Simulation summary

## monoclinic K2NaErBr6 (P21/c, no. 14)
r2SCAN+rVV10 results
unit cell volume (20 atoms): 631.8 Å³

## A15 Nb3Sn (Pm-3n)
PET-OMat-S (machine-learned potential) results
unit-cell volume: 151.4 Å³
number of formula units Z: 2

## tetragonal K2HgO2 (I4/mmm, no. 139)
r2SCAN+rVV10 results
unit cell volume (10 atoms): 206.6 Å³
volume per atom: 20.66 Å³

## HgZn2S3 (R3m)
AM05+U results
volume of the unit cell (hexagonal axes): 378.2 Å³
number of formula units Z: 3
volume per atom: 21.01 Å³

## tetragonal FeCo2Pt3Ni2 (P4mm, no. 99)
MACE-MPA-0 (machine-learned potential) results
cell volume V (8 atoms): 104.3 Å³

## trigonal Bi8Se3P (P3m1, no. 156)
r2SCAN+D3(BJ) results
cell volume V (Z = 1): 357.0 Å³
volume per atom: 29.75 Å³

## orthorhombic PbSe (Cmcm, no. 63)
DFT (LDA) results
volume of the conventional unit cell: 212.6 Å³
number of atoms in the cell: 8

## orthorhombic YScF6 (Pmn21, no. 31)
r2SCAN+rVV10 results
cell volume V: 179.5 Å³
number of atoms in the cell: 16

## trigonal CsPdO6I (P312, no. 149)
DFT-HSE06 results
unit cell volume: 157.2 Å³
number of formula units Z: 1

## SrLa2S3F2 (P4/nmm)
DFT-r2SCAN results
unit-cell volume: 338.7 Å³
number of formula units Z: 2

## tetragonal NiPtAl2 (P4/mmm, no. 123)
DFT (LDA) results
unit cell volume: 51.37 Å³
number of formula units Z: 1

## trigonal La4P2I3 (P-3m1, no. 164)
r2SCAN+D4 results
unit cell volume: 302.9 Å³
number of formula units Z: 1
volume per atom: 33.66 Å³

## BaSrPt2Al3 (Cm)
DFT-PBEsol results
cell volume (Z = 2): 316.1 Å³

## bcc K
HSEsol results
unit-cell volume: 146.5 Å³
number of atoms in the cell: 2

## alpha″-Fe8N
DFT-r2SCAN results
unit cell volume: 202.0 Å³
number of formula units Z: 2

## Sc2Ge (P4/nmm)
PET-MAD-S 1.6 (machine-learned potential) results
conventional cell volume: 125.4 Å³
number of atoms in the cell: 6
volume per atom: 20.91 Å³

## hexagonal CoAl2Si (P63/mmc, no. 194)
DFT-PBEsol results
volume of the unit cell: 105.1 Å³
number of formula units Z: 2
volume per atom: 13.14 Å³

## tetragonal PbHfO2S (P4/mmm, no. 123)
DFT-r2SCAN results
cell volume V (Z = 1): 86.47 Å³

## Zr2IrNi3 (R-3m)
DFT-PBEsol results
unit cell volume (hexagonal axes): 256.4 Å³
number of formula units Z: 3
volume per atom: 14.25 Å³

## IrRhGa8Al2 (I422)
DFT-PBEsol results
cell volume: 391.5 Å³
number of formula units Z: 2

## tetragonal Nb2Ga (I4/mmm, no. 139)
DFT-PBEsol results
cell volume V: 100.4 Å³
number of atoms in the cell: 6

## rhombohedral CaAg3Nb11O30 (R3, no. 146)
DFT-r2SCAN results
unit cell volume (hexagonal axes, Z = 3): 1627 Å³

## tetragonal Mg2SnSiP4 (I-4, no. 82)
DFT-PBEsol results
cell volume (16 atoms): 363.6 Å³
volume per atom: 22.72 Å³

## orthorhombic SbSF (Pmc21, no. 26)
r2SCAN+D4 results
conventional cell volume: 258.4 Å³
number of formula units Z: 4

## hexagonal CdYAl (P63/mmc, no. 194)
DFT-HSE06 results
volume of the unit cell: 138.2 Å³
number of atoms in the cell: 6

## CoPt2NiAl4 (Cmmm)
DFT-r2SCAN results
cell volume V (16 atoms): 207.2 Å³
volume per atom: 12.95 Å³

## KH (Fm-3m)
DFT-r2SCAN results
unit cell volume (Z = 4): 181.1 Å³
volume per atom: 22.64 Å³

## orthorhombic UZr3Tc4 (Pmmm, no. 47)
DFT-r2SCAN results
conventional cell volume: 143.0 Å³
number of formula units Z: 1

## TiMoN2 (R-3m)
DFT-PBEsol results
volume of the conventional unit cell (hexagonal axes): 114.7 Å³
number of atoms in the cell: 12

## rutile TiO2 (P42/mnm, no. 136)
DFT-PBEsol results
cell volume V: 61.76 Å³
number of atoms in the cell: 6

## cubic Mn2CoMg (F-43m, no. 216)
DFT-PBEsol results
remark: not the ground state
conventional cell volume (Z = 4): 208.0 Å³
volume per atom: 13.00 Å³

## tetragonal Ba2AgSbO6 (I4/m, no. 87)
DFT-HSE06 results
unit cell volume (Z = 2): 290.2 Å³
volume per atom: 14.51 Å³